Calculated properties

Q: What does r2SCAN give for Ta2O3Cl4 (C2/m)?
A: The formation energy is -2.3 eV per atom.

Task: estimate the r²SCAN+rVV10 result for Y3RhTe4 (I-42d).
Answer: formation energy -1.5 eV per atom

Task: estimate the r²SCAN+rVV10 result for GeTe (Cmc2_1).
Answer: formation energy 0.0 eV per atom
In experiments on GeTe (R3m), the formation enthalpy is -33.5 kJ/mol.

Q: What does r²SCAN+rVV10 give for Si3O5(OH)2 (C2)?
A: The formation energy is -2.5 eV per atom.